PET-OMAD-S+D3(BJ) (machine-learned potential) run on beta-carborundum finished: unit cell volume = 81.30 Å³, number of atoms in the cell = 8
PET-MAD-S 1.6 (machine-learned potential) run on AuNb₃ (Pm3̄n) finished: volume of the conventional unit cell (8 atoms) = 142.6 Å³
DFT (PBEsol) run on ordered Ga₀.₅Al₀.₅ (Cmmm) finished: unit cell volume (16 atoms) = 271.2 Å³
r2SCAN+D3(BJ) run on AuS2Cl (C2221) finished: cell volume V (Z = 4) = 387.6 Å³
r2SCAN meta-GGA run on Na2PtH2 (I4/mmm) finished: conventional cell volume = 141.8 Å³, number of formula units Z = 2, volume per atom = 14.18 Å³
SevenNet-0 (machine-learned potential) run on PdO₂F (C222₁) finished: unit cell volume = 183.9 Å³, number of atoms in the cell = 16, volume per atom = 11.49 Å³
PET-OMAD-S (machine-learned potential) run on Zn₃Au₂Sc₂ (C2/m) finished: unit cell volume (Z = 2) = 240.3 Å³
r2SCAN meta-GGA run on Hf₃C₂N (P3̄m1) finished: cell volume V = 73.26 Å³, number of atoms in the cell = 6
PET-OMat-S (machine-learned potential) run on TiSiO₄ (titanium orthosilicate) (Pmc2₁) finished: volume of the conventional unit cell (12 atoms) = 235.5 Å³
DFT (PBEsol) run on YLaP₂ (P4/mmm) finished: cell volume V = 97.64 Å³, number of formula units Z = 1, volume per atom = 24.41 Å³
HSE06 hybrid DFT run on Ga₄Hg₃PdBa₂ (P4̄m2) finished: volume of the conventional unit cell (Z = 1) = 245.6 Å³
r2SCAN meta-GGA run on AlB2-type scandium diboride finished: unit cell volume = 30.15 Å³, number of atoms in the cell = 3
r2SCAN+SOC run on Mo₅Ti₃ (P4/mmm) finished: unit cell volume (Z = 1) = 125.5 Å³, volume per atom = 15.69 Å³
r2SCAN+U run on ZrAu₂NiO₄ (Pm) finished: unit cell volume (80 atoms) = 1038 Å³
r2SCAN+D4 run on Rb₃CsBr₄F₄ (Amm2) finished: unit cell volume (24 atoms) = 661.4 Å³
DFT (PBE) run on Ge₂HfSnO₆ (P4/mmm) finished: cell volume = 135.4 Å³, number of atoms in the cell = 10